r²SCAN+rVV10 run on tetragonal AlInAs2 (100) [zincblende (110)]/tetragonal CdGeAs2 (110) (remark: not checked against measurements) finished: valence band discontinuity ΔE_v (positive if higher in AlInAs2) = -0.21 eV, conduction band discontinuity ΔE_c (positive if higher in AlInAs2) = 0.80 eV
r²SCAN+rVV10 with HSE06 band edges run on orthorhombic Ba2ZnBi2 (110)/rhombohedral Sb2Te2Se (0001) finished: valence band discontinuity ΔE_v (positive if higher in Ba2ZnBi2) = 1.01 eV, conduction band discontinuity ΔE_c (positive if higher in Ba2ZnBi2) = 0.835 eV
r²SCAN+rVV10 run on cubic GaP (100)/tetragonal ZnSiAs2 (100), lattice match 2 (remark: not checked against measurements) finished: valence band discontinuity ΔE_v (positive if higher in GaP) = -0.36 eV, conduction band discontinuity ΔE_c (positive if higher in GaP) = 0.09 eV
r²SCAN+rVV10 with HSE06 band edges run on tetragonal AlInP2 (100) [zincblende (110)]/cubic CeO2 (110) finished: valence band discontinuity ΔE_v (positive if higher in AlInP2) = 2.54 eV, conduction band discontinuity ΔE_c (positive if higher in AlInP2) = 1.25 eV
r²SCAN+rVV10 with HSE06 band edges run on orthorhombic InPO4 (112)/cubic AlP (110) finished: valence band discontinuity ΔE_v (positive if higher in InPO4) = -2.58 eV, conduction band discontinuity ΔE_c (positive if higher in InPO4) = -0.32 eV
r²SCAN+rVV10 with HSE06 band edges run on P63mc CdSe(11-20) on R-3m RbHoO2(10-14) (remark: 4f levels left out) finished: valence band discontinuity ΔE_v (positive if higher in CdSe) = 0.346 eV, conduction band discontinuity ΔE_c (positive if higher in CdSe) = -3.26 eV
r²SCAN+rVV10 with HSE06 band edges run on tetragonal LaOCl (001)/cubic SrS (100), lattice match 2 finished: valence band discontinuity ΔE_v (positive if higher in LaOCl) = -2.79 eV, conduction band discontinuity ΔE_c (positive if higher in LaOCl) = -0.603 eV
r²SCAN+rVV10 with HSE06 band edges run on Fdd2 PtF4(010) on Pnma SnSe(100) finished: valence band discontinuity ΔE_v (positive if higher in PtF4) = -2.51 eV, conduction band discontinuity ΔE_c (positive if higher in PtF4) = -0.188 eV
r²SCAN+rVV10 with HSE06 band edges run on orthorhombic LaInO3 (001)/orthorhombic PbZrO3 (100) finished: valence band discontinuity ΔE_v (positive if higher in LaInO3) = -1.45 eV, conduction band discontinuity ΔE_c (positive if higher in LaInO3) = -0.636 eV
r²SCAN+rVV10 with HSE06 band edges run on cubic Gd2O3 (110)/cubic AlSb (110) (remark: 4f levels left out) finished: valence band discontinuity ΔE_v (positive if higher in Gd2O3) = -2.52 eV, conduction band discontinuity ΔE_c (positive if higher in Gd2O3) = 1.31 eV
r²SCAN+rVV10 with HSE06 band edges run on cubic Ca3SnO (110)/cubic CaS (100) finished: valence band discontinuity ΔE_v (positive if higher in Ca3SnO) = 3.66 eV, conduction band discontinuity ΔE_c (positive if higher in Ca3SnO) = 0.506 eV
r²SCAN+rVV10 with HSE06 band edges run on cubic GeTe (110)/monoclinic MgV2O6 (001) finished: valence band discontinuity ΔE_v (positive if higher in GeTe) = 3.16 eV, conduction band discontinuity ΔE_c (positive if higher in GeTe) = -0.54 eV
r²SCAN+rVV10 with HSE06 band edges run on tetragonal BaTe2 (101)/tetragonal ZnAl2Se4 (100) finished: valence band discontinuity ΔE_v (positive if higher in BaTe2) = 1.51 eV, conduction band discontinuity ΔE_c (positive if higher in BaTe2) = -0.64 eV
r²SCAN+rVV10 with HSE06 band edges run on rhombohedral GeTe (11-20)/trigonal Se (10-10) finished: valence band discontinuity ΔE_v (positive if higher in GeTe) = 0.614 eV, conduction band discontinuity ΔE_c (positive if higher in GeTe) = -0.255 eV
r²SCAN+rVV10 with HSE06 band edges run on hexagonal WS2 (0001)/hexagonal AlN (11-20), lattice match 3 finished: valence band discontinuity ΔE_v (positive if higher in WS2) = 1.05 eV, conduction band discontinuity ΔE_c (positive if higher in WS2) = -3.09 eV
r²SCAN+rVV10 with HSE06 band edges run on I4mm Pb2ZrTiO6(110) [perovskite (100)] on Pbca PdSe2(001) finished: valence band discontinuity ΔE_v (positive if higher in Pb2ZrTiO6) = -0.625 eV